Simulation summary

[vdW-DF-cx] VZr2S3Se3 (P3m1) (remark: another spin order may be lower): magnetic moment per formula unit = 1.04 μB
[r²SCAN] Ti3Ni4Si4 (Immm): net magnetic moment per formula unit = 0.00 μB
[r2SCAN+rVV10] ScRu2Sb (Fm-3m): magnetic moment = 0.00 μB/formula unit
[r²SCAN] Mg5Si (P4/nmm): magnetic moment per formula unit = 0.00 μB
[PBE] Cr2Co21B6 (Fm-3m): total spin moment = 19.92 μB/formula unit
[r2SCAN+U] MgFe2O3 (C2/c): total spin moment = 0.00 μB per formula unit
[PBEsol] ThPa9 (P4/nmm): total spin moment per formula unit = 0.00 μB
[r²SCAN] Pr4Zn2P2O5 (R-3m) (remark: 4f moments left out): magnetic moment per formula unit = 0.00 μB